DFT results

We ran r²SCAN+rVV10 on InGeSb [P63mc] and found that its volume of the conventional unit cell (Z = 2) is 154.9 Å³.